[r2SCAN+rVV10] I4/mmm CsAuCl3(001) on I-4 ZnGa2S4(100): interfacial work of separation = 0.12 J/m^2, shortest nearest-neighbour distance across the interface = 3.49 Å, interface dipole barrier = -0.22 eV
[r²SCAN] LaCu₅Ga₂ (space group Immm, orthorhombic): 5d-projected electron count per La site in the occupied bands = 2.3, E_F-referenced center of mass of the occupied La 5d partial DOS = -2.36 eV, 4f-projected electron count per La site in the occupied bands = 0.2, E_F-referenced center of mass of the occupied La 4f partial DOS = -1.82 eV, 3d-projected electron count per Cu site in the occupied bands = 9.7, E_F-referenced center of mass of the occupied Cu 3d partial DOS = -3.09 eV